Computed values

[crystal optics for second-harmonic generation (r²SCAN's bands, shifted to HSE06's gap)] tetragonal CaTiN2 in I-42d, #122, wavelength: 1064: Δn(1064 nm) = 0.048, min. phase-matched λ2ω = 925 nm
[crystal optics for second-harmonic generation (r²SCAN's bands, shifted to HSE06's gap)] hexagonal CsHg(CO3)F in P-6, #174, wavelength: 1064: Δn(1064 nm) = 0.113, min. phase-matched λ2ω = 360 nm
[crystal optics for second-harmonic generation (r²SCAN+rVV10's bands, shifted to HSE06's gap)] monoclinic CsSnH3 in Cm, #8, wavelength: 1064: Δn(1064 nm) = 0.016